Simulation summary

Sr$_5$SSe$_4$ [#71] / DFT-HSE06 / formation energy per atom -2.27 eV per atom